DFT results

| Formula | Symmetry | System | Functional | Result |
|---|---|---|---|---|
| EuIrAl4Si2 | P4/mmm | (001) surface, ending in half a plane of Eu over Si | r2SCAN | moment within spheres of topmost atoms (Eu) 6.81 μB |
| MgMnC2O6(10-11) surface | R-3 | a half-occupied layer of MgO2 termination above CO | r²SCAN+U | moment within spheres of topmost atoms (Mn) 4.18 μB |